Calculated properties

Q: What does r2SCAN give for rhombohedral Hg₂Li₂PSb [R3m, No. 160]?
A: The cell volume V (hexagonal axes, 18 atoms) is 395.9 Å³.

Q: What does r2SCAN give for GaAlS3 [P-3m1]?
A: The cell volume V (10 atoms) is 207.3 Å³ and the volume per atom is 20.73 Å³.

Q: What does PBEsol give for rhombohedral AgYSSe [R3̄m, No. 166]?
A: The cell volume V (hexagonal axes) is 536.2 Å³ and the number of atoms in the cell is 24.

Task: estimate the PBEsol result for tetragonal MgCuCaSi₂ [I4̄m2, No. 119].
Answer: cell volume V 179.9 Å³ and number of formula units Z 2

Task: estimate the LDA result for α-CsCl [Pm3̄m, No. 221].
Answer: cell volume V (2 atoms) 62.05 Å³

Q: What does PBEsol give for orthorhombic GaCu₂LiS₄ [Fmm2, No. 42]?
A: The cell volume V is 582.6 Å³ and the number of formula units Z is 4.

Task: estimate the HSE06 result for Y2ScAlS6 [R3].
Answer: cell volume V (hexagonal axes, Z = 3) 650.7 Å³

Task: estimate the HSE06+D3 result for rhombohedral La₂GeI₂ [R3̄m, No. 166].
Answer: cell volume V (hexagonal axes, 15 atoms) 571.7 Å³

Task: estimate the PET-MAD-S 1.6 (machine-learned potential) result for orthorhombic ordered Ge₀.₇₅Sn₀.₂₅ [Pmn2₁, No. 31].
Answer: cell volume V 207.6 Å³ and number of atoms in the cell 8

Q: What does r2SCAN give for tetragonal AgRuLa₂N [P4/mmm, No. 123]?
A: The cell volume V (Z = 1) is 107.7 Å³ and the volume per atom is 21.53 Å³.

Q: What does r2SCAN give for cubic AlTi₃C [Pm3̄m, No. 221]?
A: The cell volume V (Z = 1) is 72.54 Å³.

Q: What does MACE-MPA-0 (machine-learned potential) give for monoclinic In₂O₃ [C2/m, No. 12]?
A: The cell volume V (Z = 4) is 291.9 Å³.

Task: estimate the PBEsol result for rhombohedral Zn₃Cu₂Rh₂ [R3̄m, No. 166].
Answer: cell volume V (hexagonal axes) 267.4 Å³, number of atoms in the cell 21 and volume per atom 12.74 Å³

Task: estimate the HISS result for tetragonal PdWNb₆ [I4/mmm, No. 139].
Answer: cell volume V 274.4 Å³ and number of formula units Z 2

Q: What does r2SCAN give for orthorhombic TaSc₃N₄ [Cmmm, No. 65]?
A: The cell volume V (16 atoms) is 176.3 Å³ and the volume per atom is 11.02 Å³.

Task: estimate the r2SCAN+rVV10 result for K3InSb2 [P21/c].
Answer: cell volume V 1665 Å³ and number of atoms in the cell 48